Calculated properties

When Zn₂Mg₂Sr₂Si₃Ge in C2, #5 (fixed Sr₂Mg₂Au₂Si₃Ge cell) is calculated with PET-MAD-S 1.6 (machine-learned potential), the lowest optical phonon at the zone centre (negative if imaginary) is 90.99 cm⁻¹.
We ran rVV10 on NbMoS₂Se₂ in P6̄m2, #187 and found that its lowest optical phonon at the zone centre (negative if imaginary) is 22.90 cm⁻¹.
When GaNi₂Zn in Fm3̄m, #225 is calculated with N12, the lowest optical phonon at the zone centre (negative if imaginary) is 173.3 cm⁻¹.
When K₄H₂ClBr in P2/m, #10 (pressurized to 8 GPa) is calculated with PBEsol, the lowest optical phonon at the zone centre (negative if imaginary) is 40.52 cm⁻¹, the mean electronic relative permittivity is 2.969 and the long-wavelength refractive index (mean over directions) is 1.723.
When In₂MoSbO₈ in Cmmm, #65 is calculated with PBEsol (remark: not the ground state), the lowest optical phonon at the zone centre (negative if imaginary) is 106.5 cm⁻¹.
We ran SevenNet-l3i5 (machine-learned potential) on Fe₂Sr₃O₅ in Immm, #71 (pressurized to 4 GPa) and found that its lowest optical phonon at the zone centre (negative if imaginary) is 66.82 cm⁻¹.
We ran PBEsol on CaPt2B2C in I4/mmm and found that its lowest optical phonon at the zone centre (negative if imaginary) is 103.3 cm⁻¹, its resistivity from phonons at 300 K (in the basal plane) is 14.64 μΩ cm, its resistivity from phonons at 300 K (along c) is 15.67 μΩ cm, its electron-phonon coupling constant λ is 0.212 and its electrons' mean free path at 300 K is 19.87 nm.
When HgCd₂SSe₂ in Cmc2₁, #36 is calculated with PBEsol, the lowest optical phonon at the zone centre (negative if imaginary) is 27.76 cm⁻¹.
We ran PBEsol on Y₂MgGeO₆ in R3̄, #148 and found that its lowest optical phonon at the zone centre (negative if imaginary) is 80.22 cm⁻¹, its mean electronic relative permittivity is 4.299, its long-wavelength refractive index (mean over directions) is 2.073 and its birefringence (extraordinary less ordinary index) is -0.047.
We ran r²SCAN on perovskite lanthanum lutetium oxide and found that its lowest optical phonon at the zone centre (negative if imaginary) is 75.67 cm⁻¹.
When GaB₃As₃Bi in P3m1, #156 is calculated with HSE06, the lowest optical phonon at the zone centre (negative if imaginary) is 59.99 cm⁻¹.
When IrAlLi₂O₄ in P2/m, #10 ((100)-plane biaxial strain: -1%) is calculated with PBEsol, the lowest optical phonon at the zone centre (negative if imaginary) is 150.2 cm⁻¹, the mean electronic relative permittivity is 4.514 and the long-wavelength refractive index (mean over directions) is 2.125.